## Sc2C (discandium carbide) (P-3m1)
HSEsol results
cell volume (3 atoms): 52.75 Å³